r2SCAN meta-GGA predicts that the Cr-Fe-Ni compound CrFe₂Ni (space group Cmm2) has a principal EFG component Vzz at the Cr site of -0.85 ×10²¹ V/m², a chromium electric field gradient (EFG) asymmetry parameter of 0.77, an absolute value of the nuclear quadrupole coupling constant of chromium of 3.09 MHz, a highest-frequency Cr NQR line of 1.69 MHz, a principal EFG component Vzz at the Ni site of -1.03 ×10²¹ V/m² and a nickel electric field gradient (EFG) asymmetry parameter of 0.20.
r2SCAN meta-GGA gives the Ca-Ni-Au compound Ca₂Ni₂Au (space group Immm) a principal EFG component Vzz at the Ca site of -2.33 ×10²¹ V/m², a calcium electric field gradient (EFG) asymmetry parameter of 0.57, an absolute value of the nuclear quadrupole coupling constant of calcium of 2.30 MHz, a highest-frequency Ca NQR line of 0.475 MHz, a principal EFG component Vzz at the Ni site of 2.10 ×10²¹ V/m² and a nickel electric field gradient (EFG) asymmetry parameter of 0.24.
r2SCAN meta-GGA predicts that the Co-Rh-Pt compound Co₂Rh₃Pt₃ (space group Pmmm) has a principal EFG component Vzz at the Co site of 4.61 ×10²¹ V/m², an absolute value of the nuclear quadrupole coupling constant of cobalt of 46.8 MHz and a highest-frequency Co NQR line of 9.99 MHz.
r2SCAN meta-GGA predicts that the Zr-Co-Al compound ZrCoAl₃ (space group Pnma) has a principal EFG component Vzz at the Zr site of 5.12 ×10²¹ V/m², a zirconium electric field gradient (EFG) asymmetry parameter of 0.24, an absolute value of the nuclear quadrupole coupling constant of zirconium of 21.8 MHz, a highest-frequency Zr NQR line of 6.47 MHz, a principal EFG component Vzz at the Co site of 2.50 ×10²¹ V/m² and a cobalt electric field gradient (EFG) asymmetry parameter of 0.03.
r2SCAN meta-GGA predicts that the Mg-Ag-In compound MgAgIn (space group P-6m2) has a principal EFG component Vzz at the In site of 12.3 ×10²¹ V/m², an indium electric field gradient (EFG) asymmetry parameter of 0.00, an absolute value of the nuclear quadrupole coupling constant of indium of 230 MHz and a highest-frequency In NQR line of 38.3 MHz.
r²SCAN+rVV10 gives HgGa2TeSe3 (space group P1) a principal EFG component Vzz at the Te site of -23.8 ×10²¹ V/m² and a tellurium electric field gradient (EFG) asymmetry parameter of 0.40.
r²SCAN+rVV10 gives lanthanum manganese selenide (La₂Mn₂Se₅) (space group Ima2) a principal EFG component Vzz at the La site of -5.62 ×10²¹ V/m², a lanthanum electric field gradient (EFG) asymmetry parameter of 0.71, an absolute value of the nuclear quadrupole coupling constant of lanthanum of 28.0 MHz and a highest-frequency La NQR line of 5.68 MHz.
r2SCAN meta-GGA gives the Ca-Ni-Al compound Ca₃Ni₄Al₄ (space group I-43m) a principal EFG component Vzz at the Ca site of -5.69 ×10²¹ V/m², a calcium electric field gradient (EFG) asymmetry parameter of 0.00, an absolute value of the nuclear quadrupole coupling constant of calcium of 5.62 MHz, a highest-frequency Ca NQR line of 1.20 MHz, a principal EFG component Vzz at the Ni site of -0.11 ×10²¹ V/m² and a nickel electric field gradient (EFG) asymmetry parameter of 0.00.